First-principles data

DFT-r2SCAN gives LaEu2Rh (Cmcm) a net spin moment of 0.00 μB/atom.
r²SCAN+U+rVV10 gives CrSiF6·4H2O (P21/c) a net spin moment of 0.20 μB/atom.
DFT-r2SCAN predicts that Tc2BiKO6 (R3) has a net spin moment of 0.00 μB/atom.
DFT (LDA) gives CuC4N6 (P42/mnm) (on the lattice of MnC4N6) a net spin moment of 0.09 μB/atom.
r²SCAN+U predicts that Ta2Cu3O8 (P-1) has a net spin moment of 0.00 μB/atom.
LAK gives L12-ordered CoNi3 a net spin moment of 1.10 μB/atom. Experiment gives Co0.25Ni0.75 (alloy, Fm-3m) a saturation moment per atom of 0.89 μB.
DFT (LDA) predicts that Ni5Pt2Co (I4/mmm) (-0.75% uniaxial strain along [001]) has a net spin moment of 0.66 μB/atom.
DFT-PBEsol gives Au2Ni4MnMgN2 (I4/mmm) (remark: not the ground state) a net spin moment of 0.35 μB/atom.